DFT results

tetragonal Ti6CN2 in P4_2/mnm / r2SCAN / Tc using a Morel–Anderson pseudopotential μ* of 0.10 0.35 K / Tc using a Morel–Anderson pseudopotential μ* of 0.16 0.00 K
cubic HfGe in Fm-3m / PBEsol + SOC / Tc using a Morel–Anderson pseudopotential μ* of 0.10 0.00 K / Tc using a Morel–Anderson pseudopotential μ* of 0.16 0.00 K
orthorhombic SrPdCd2 in Cmcm / r2SCAN / Tc using a Morel–Anderson pseudopotential μ* of 0.10 0.55 K / Tc using a Morel–Anderson pseudopotential μ* of 0.16 0.00 K
aluminum / r2SCAN / Tc using a Morel–Anderson pseudopotential μ* of 0.10 0.86 K / Tc using a Morel–Anderson pseudopotential μ* of 0.16 0.00 K
monoclinic MgNiSi2 in P2_1/m / r2SCAN / Tc using a Morel–Anderson pseudopotential μ* of 0.10 0.32 K / Tc using a Morel–Anderson pseudopotential μ* of 0.16 0.00 K